Computed values

Compound  Space group  Theory  Result
tetragonal MgMnSb2  P4/nmm, tetragonal  PET-OMat-S (machine-learned potential)  unit cell volume (Z = 2) 176.7 Å³
MgNbNi2Sb2  P-4m2  r2SCAN meta-GGA  unit cell volume 107.8 Å³; number of formula units Z 1